First-principles data

rev-vdW-DF2 predicts that Pt3S4Se2 in C2/m, monoclinic has a unit cell volume (18 atoms) of 356.0 Å³ and a volume per atom of 19.78 Å³.
HSE predicts that LaBiIn2O6 in P-6m2, hexagonal has a unit cell volume (Z = 2) of 307.8 Å³.
MACE-MPA-0 (machine-learned potential) predicts that Au5Ag in C2/m, monoclinic has a unit cell volume of 216.4 Å³, a number of formula units Z of 2 and a volume per atom of 18.04 Å³.
r²SCAN predicts that β-Lu2Si2O7 has a unit cell volume of 277.5 Å³ and a number of atoms in the cell of 22.
rVV10 gives ScB2N3 in R32, rhombohedral a unit cell volume (hexagonal axes) of 398.0 Å³ and a number of formula units Z of 6.
r²SCAN gives Zr2TiNi4As4 in Pm a unit cell volume of 170.6 Å³, a number of atoms in the cell of 11 and a volume per atom of 15.51 Å³.
DFT-LDA gives InAu2N in P4/mmm, tetragonal a unit cell volume of 86.14 Å³, a number of atoms in the cell of 4 and a volume per atom of 21.54 Å³.
PET-OMat-S (machine-learned potential) predicts that CaLaCu4 in Imm2, orthorhombic has a unit cell volume (12 atoms) of 232.6 Å³ and a volume per atom of 19.38 Å³.
r²SCAN+rVV10 predicts that C2H2N6O4 in P21/c, monoclinic has a unit cell volume of 592.6 Å³, a number of atoms in the cell of 56 and a volume per atom of 10.58 Å³.
r²SCAN+rVV10 predicts that half-Heusler MgNiBi in F-43m, cubic has a unit cell volume (Z = 4) of 235.3 Å³.
PET-OMat-S (machine-learned potential) predicts that YNi2Pb in P63/mmc, hexagonal has a unit cell volume (8 atoms) of 146.9 Å³.
GGA-PBEsol gives Cu2ZrSTe2 in C2/m, monoclinic a unit cell volume (Z = 4) of 540.0 Å³.
HSE predicts that Ti4Cr in I4/m, tetragonal has a unit cell volume of 160.8 Å³ and a number of formula units Z of 2.
GGA-PBEsol predicts that Sn3Mg2Se2Te3 in Immm has a unit cell volume of 546.1 Å³ and a number of formula units Z of 2.
r²SCAN predicts that Ba2SrV2O8 in R-3m, rhombohedral has a unit cell volume (hexagonal axes) of 1186 Å³, a number of formula units Z of 6 and a volume per atom of 15.21 Å³.
r²SCAN predicts that Sc2LiGa in I4/mmm, tetragonal has a unit cell volume of 152.9 Å³ and a number of formula units Z of 2.
MACE-MPA-0 (machine-learned potential) predicts that Al2STeSe in Cc, monoclinic has a unit cell volume (20 atoms) of 547.5 Å³.
GGA-PBEsol predicts that BeSnS2 in P-4m2, tetragonal has a unit cell volume of 83.64 Å³, a number of atoms in the cell of 4 and a volume per atom of 20.91 Å³.
r²SCAN gives SrMg2Zn in P4/nmm, tetragonal a unit cell volume of 216.1 Å³ and a number of atoms in the cell of 8.
GGA-PBEsol gives Pb8SSe3Te4 in C2/m, monoclinic a unit cell volume (32 atoms) of 973.9 Å³.
r²SCAN gives CrNbO4 in Cmmm, orthorhombic a unit cell volume (Z = 2) of 129.8 Å³ and a volume per atom of 10.82 Å³.
PET-OMATPES (a learned potential that was trained on r²SCAN), at its own relaxed structure and not DFT's gives SrB4O7 in Pmn21, orthorhombic a unit cell volume of 201.6 Å³ and a number of formula units Z of 2.
PET-OMat-S (machine-learned potential) predicts that Cr2TaNbF12 in I4/mmm (remark: doubtful: it relaxed to a cell whose proportions differ from the given one's by over 8%) has a unit cell volume of 610.0 Å³ and a number of formula units Z of 2.
r²SCAN predicts that MnNi2InN in P-3m1 has a unit cell volume (Z = 3) of 178.7 Å³.
r²SCAN gives Rb2CdZrO4 in I-4, tetragonal a unit cell volume of 319.6 Å³ and a number of formula units Z of 2.
HSE12s predicts that WRu3AlGa in I4/mmm, tetragonal has a unit cell volume (24 atoms) of 327.7 Å³.
r²SCAN gives Tl2Ag5F12 in P-1, triclinic a unit cell volume of 281.4 Å³, a number of atoms in the cell of 19 and a volume per atom of 14.81 Å³.
GGA-PBEsol gives Pb2VO4 in I4/mmm a unit cell volume of 186.3 Å³, a number of atoms in the cell of 14 and a volume per atom of 13.31 Å³.
GGA-PBEsol gives CaYPd4Zn2 in P-6m2, hexagonal a unit cell volume of 146.2 Å³ and a number of atoms in the cell of 8.
DFT-LDA predicts that TaAlW2Mo2 in I4/mmm, tetragonal has a unit cell volume of 368.4 Å³ and a number of atoms in the cell of 24.
BEEF-vdW gives CdAl4P4S in R3m a unit cell volume (hexagonal axes) of 651.7 Å³ and a number of atoms in the cell of 30.
r²SCAN predicts that ScTa6Nb2 in Immm has a unit cell volume of 333.7 Å³ and a number of formula units Z of 2.